Cs2KHgCl5 (Cmc21) by r²SCAN+rVV10 => zz component of the K electric-field-gradient tensor in its principal axis system 1.70 ×10²¹ V/m², ηQ(K) 0.61, unsigned quadrupole coupling constant (QCC) of K 2.48 MHz, highest-frequency K NQR line 1.31 MHz
MgScCrS4 (Imma, orthorhombic) by r²SCAN => zz component of the Mg electric-field-gradient tensor in its principal axis system 0.119 ×10²¹ V/m², ηQ(Mg) 1, unsigned quadrupole coupling constant (QCC) of Mg 0.574 MHz, highest-frequency Mg NQR line 0.152 MHz, zz component of the Sc electric-field-gradient tensor in its principal axis system 1.14 ×10²¹ V/m², ηQ(Sc) 0.25
CoIr (Pmmn, orthorhombic) by r²SCAN => zz component of the Co electric-field-gradient tensor in its principal axis system -0.93 ×10²¹ V/m², unsigned quadrupole coupling constant (QCC) of Co 9.46 MHz, highest-frequency Co NQR line 2.03 MHz
YCoZn2 (Cmcm, orthorhombic) by r²SCAN => zz component of the Y electric-field-gradient tensor in its principal axis system 4.00 ×10²¹ V/m², ηQ(Y) 0.45, zz component of the Co electric-field-gradient tensor in its principal axis system 2.35 ×10²¹ V/m², ηQ(Co) 0.86, unsigned quadrupole coupling constant (QCC) of Co 23.8 MHz, highest-frequency Co NQR line 4.70 MHz
Hf4NbIr3 (I4/mmm, tetragonal) by r²SCAN => zz component of the Nb electric-field-gradient tensor in its principal axis system 2.00 ×10²¹ V/m², ηQ(Nb) 0.00
Sr8AgZn2 (C2/m, monoclinic) by r²SCAN => zz component of the Ag electric-field-gradient tensor in its principal axis system 4.19 ×10²¹ V/m², ηQ(Ag) 0.36, zz component of the Zn electric-field-gradient tensor in its principal axis system -1.83 ×10²¹ V/m², ηQ(Zn) 0.59, unsigned quadrupole coupling constant (QCC) of Zn 5.39 MHz, highest-frequency Zn NQR line 1.53 MHz
Zr6RhSe2 (P-62m, hexagonal) by r²SCAN => zz component of the Rh electric-field-gradient tensor in its principal axis system 14.3 ×10²¹ V/m², ηQ(Rh) 0.00, zz component of the Se electric-field-gradient tensor in its principal axis system -4.89 ×10²¹ V/m², ηQ(Se) 0.00
C20H24As2Cl2O4S4 (P-1) by r²SCAN+rVV10 => zz component of the As electric-field-gradient tensor in its principal axis system -21.1 ×10²¹ V/m², ηQ(As) 0.93, unsigned quadrupole coupling constant (QCC) of As 159 MHz, highest-frequency As NQR line 90.3 MHz, zz component of the Cl electric-field-gradient tensor in its principal axis system 21.4 ×10²¹ V/m², ηQ(Cl) 0.06
RbLi2(IO3)3 (P21/c) by r²SCAN => zz component of the Rb electric-field-gradient tensor in its principal axis system 1.67 ×10²¹ V/m², ηQ(Rb) 0.60, unsigned quadrupole coupling constant (QCC) of Rb 5.39 MHz, highest-frequency Rb NQR line 2.85 MHz
FeIn2TiO6 (P1) by r²SCAN+U => zz component of the Fe electric-field-gradient tensor in its principal axis system 16.8 ×10²¹ V/m², ηQ(Fe) 0.14, zz component of the Ti electric-field-gradient tensor in its principal axis system 2.22 ×10²¹ V/m², ηQ(Ti) 0.47, unsigned quadrupole coupling constant (QCC) of Ti 13.3 MHz, highest-frequency Ti NQR line 2.77 MHz
La3Cu4Zn2 (C2/m) by r²SCAN => zz component of the Zn electric-field-gradient tensor in its principal axis system 7.74 ×10²¹ V/m², ηQ(Zn) 0.03, unsigned quadrupole coupling constant (QCC) of Zn 22.8 MHz, highest-frequency Zn NQR line 6.85 MHz
Y3AlO (Cmcm, orthorhombic) by r²SCAN => zz component of the Al electric-field-gradient tensor in its principal axis system 2.94 ×10²¹ V/m², ηQ(Al) 0.36, unsigned quadrupole coupling constant (QCC) of Al 10.4 MHz, highest-frequency Al NQR line 3.05 MHz, zz component of the O electric-field-gradient tensor in its principal axis system 0.87 ×10²¹ V/m², ηQ(O) 0.28
La3Pt8Al (R3m, rhombohedral) by r²SCAN => zz component of the Al electric-field-gradient tensor in its principal axis system -1.85 ×10²¹ V/m², ηQ(Al) 0.00, unsigned quadrupole coupling constant (QCC) of Al 6.56 MHz, highest-frequency Al NQR line 1.97 MHz
Y2ScRhGa3Ge2 (Amm2) by r²SCAN => zz component of the Rh electric-field-gradient tensor in its principal axis system 3.61 ×10²¹ V/m², ηQ(Rh) 0.79, zz component of the Ge electric-field-gradient tensor in its principal axis system -10.4 ×10²¹ V/m², ηQ(Ge) 0.16, unsigned quadrupole coupling constant (QCC) of Ge 49.5 MHz, highest-frequency Ge NQR line 8.23 MHz
ScAgGe (P-62m, hexagonal) by r²SCAN => zz component of the Sc electric-field-gradient tensor in its principal axis system 0.95 ×10²¹ V/m², ηQ(Sc) 0.60, unsigned quadrupole coupling constant (QCC) of Sc 5.04 MHz, highest-frequency Sc NQR line 1.04 MHz, zz component of the Ag electric-field-gradient tensor in its principal axis system -1.69 ×10²¹ V/m², ηQ(Ag) 0.09
PdPtSn (P63/mmc, hexagonal) by r²SCAN => zz component of the Pd electric-field-gradient tensor in its principal axis system -3.46 ×10²¹ V/m², ηQ(Pd) 0.00, unsigned quadrupole coupling constant (QCC) of Pd 55.3 MHz, highest-frequency Pd NQR line 16.6 MHz, zz component of the Sn electric-field-gradient tensor in its principal axis system 16.3 ×10²¹ V/m², ηQ(Sn) 0.00
V3CoNi4 (I4/mmm) by r²SCAN => zz component of the Co electric-field-gradient tensor in its principal axis system -4.54 ×10²¹ V/m², ηQ(Co) 0.00, unsigned quadrupole coupling constant (QCC) of Co 46.1 MHz, highest-frequency Co NQR line 9.87 MHz, zz component of the Ni electric-field-gradient tensor in its principal axis system -1.69 ×10²¹ V/m², ηQ(Ni) 0.73
C16H19FO (P21, monoclinic) by r²SCAN+rVV10 => zz component of the O electric-field-gradient tensor in its principal axis system -16.8 ×10²¹ V/m², ηQ(O) 0.31, unsigned quadrupole coupling constant (QCC) of O 10.4 MHz, highest-frequency O NQR line 3.07 MHz, zz component of the F electric-field-gradient tensor in its principal axis system 27.6 ×10²¹ V/m², ηQ(F) 0.02
Li4NiPtO6 (C2) by r²SCAN+U => zz component of the Ni electric-field-gradient tensor in its principal axis system 0.53 ×10²¹ V/m², ηQ(Ni) 0.53, unsigned quadrupole coupling constant (QCC) of Ni 2.07 MHz, highest-frequency Ni NQR line 1.08 MHz
C16H8N2 (P-1, triclinic) by r²SCAN+rVV10 => zz component of the N electric-field-gradient tensor in its principal axis system -8.25 ×10²¹ V/m², ηQ(N) 0.10, unsigned quadrupole coupling constant (QCC) of N 4.08 MHz, highest-frequency N NQR line 3.16 MHz
Ce3Pt3Bi4 (I-43d, cubic) by r²SCAN+rVV10 => zz component of the Bi electric-field-gradient tensor in its principal axis system -36.8 ×10²¹ V/m², ηQ(Bi) 0.08, unsigned quadrupole coupling constant (QCC) of Bi 376 MHz, highest-frequency Bi NQR line 62.6 MHz
CsLi3Pb4Cl12 (Im-3, cubic) by r²SCAN+rVV10 => zz component of the Cs electric-field-gradient tensor in its principal axis system 0.00 ×10²¹ V/m², zz component of the Li electric-field-gradient tensor in its principal axis system 0.21 ×10²¹ V/m², ηQ(Li) 0.10, unsigned quadrupole coupling constant (QCC) of Li 0.203 MHz, highest-frequency Li NQR line 0.102 MHz, zz component of the Pb electric-field-gradient tensor in its principal axis system 2.29 ×10²¹ V/m²
C24H24N10O2Pd (P-1) by r²SCAN+rVV10 => zz component of the O electric-field-gradient tensor in its principal axis system -12.8 ×10²¹ V/m², ηQ(O) 0.83, unsigned quadrupole coupling constant (QCC) of O 7.90 MHz, highest-frequency O NQR line 2.15 MHz
Ni5RuGa6 (Cmmm, orthorhombic) by r²SCAN => zz component of the Ru electric-field-gradient tensor in its principal axis system -1.47 ×10²¹ V/m², ηQ(Ru) 0.72, unsigned quadrupole coupling constant (QCC) of Ru 16.3 MHz, highest-frequency Ru NQR line 4.53 MHz
La2Pt9In (Cmmm, orthorhombic) by r²SCAN => zz component of the La electric-field-gradient tensor in its principal axis system 15.7 ×10²¹ V/m², ηQ(La) 0.19, unsigned quadrupole coupling constant (QCC) of La 78.1 MHz, highest-frequency La NQR line 16.7 MHz, zz component of the In electric-field-gradient tensor in its principal axis system 16.4 ×10²¹ V/m², ηQ(In) 0.87
FrLi2H3 (Cmcm, orthorhombic) by r²SCAN => zz component of the Fr electric-field-gradient tensor in its principal axis system 1.49 ×10²¹ V/m², ηQ(Fr) 0.73, zz component of the Li electric-field-gradient tensor in its principal axis system 0.21 ×10²¹ V/m², ηQ(Li) 0.88, unsigned quadrupole coupling constant (QCC) of Li 0.203 MHz, highest-frequency Li NQR line 0.114 MHz
Sr2ZnAs2 (P-6m2, hexagonal) by r²SCAN+rVV10 => zz component of the Sr electric-field-gradient tensor in its principal axis system 2.26 ×10²¹ V/m², ηQ(Sr) 0.00, unsigned quadrupole coupling constant (QCC) of Sr 16.7 MHz, highest-frequency Sr NQR line 2.78 MHz, zz component of the Zn electric-field-gradient tensor in its principal axis system 8.43 ×10²¹ V/m², ηQ(Zn) 0.00
HoFe4Al8 (I4/mmm, tetragonal) by r²SCAN => zz component of the Fe electric-field-gradient tensor in its principal axis system -2.19 ×10²¹ V/m², ηQ(Fe) 0.20
ZrPt2Cu (Pmmn, orthorhombic) by r²SCAN => zz component of the Zr electric-field-gradient tensor in its principal axis system 4.05 ×10²¹ V/m², ηQ(Zr) 0.21, unsigned quadrupole coupling constant (QCC) of Zr 17.3 MHz, highest-frequency Zr NQR line 5.13 MHz, zz component of the Cu electric-field-gradient tensor in its principal axis system 4.23 ×10²¹ V/m², ηQ(Cu) 0.07
ReO2 (Pbcn) by r²SCAN => zz component of the Re electric-field-gradient tensor in its principal axis system -1.92 ×10²¹ V/m², ηQ(Re) 0.97, unsigned quadrupole coupling constant (QCC) of Re 90.1 MHz, highest-frequency Re NQR line 23.9 MHz, zz component of the O electric-field-gradient tensor in its principal axis system -7.86 ×10²¹ V/m², ηQ(O) 0.59
TaFeNiRh (Pmmm, orthorhombic) by r²SCAN => zz component of the Ta electric-field-gradient tensor in its principal axis system -2.44 ×10²¹ V/m², ηQ(Ta) 0.48, unsigned quadrupole coupling constant (QCC) of Ta 187 MHz, highest-frequency Ta NQR line 39.1 MHz, zz component of the Fe electric-field-gradient tensor in its principal axis system 3.03 ×10²¹ V/m², ηQ(Fe) 0.98
K3(CO3)2 (Pnnm, orthorhombic) by r²SCAN => zz component of the C electric-field-gradient tensor in its principal axis system 3.10 ×10²¹ V/m², ηQ(C) 0.00